DFT results

At the r²SCAN+rVV10 level, HfGeS3 (Pnma) shows an elastic stiffness constant C<sub>11</sub> of 39.1 GPa, an elastic stiffness constant C<sub>12</sub> of 19.7 GPa, an elastic stiffness constant C<sub>13</sub> of 18.5 GPa, an elastic stiffness constant C<sub>22</sub> of 120 GPa, an elastic stiffness constant C<sub>23</sub> of 12.0 GPa and an elastic stiffness constant C<sub>33</sub> of 29.1 GPa.
At the r2SCAN level, CsK<sub>2</sub>Yb(PO<sub>4</sub>)<sub>2</sub> (P-3m1, #164) (remark: without LO-TO splitting) shows a maximum zone-center phonon frequency (no LO-TO splitting) of 1150 1/cm.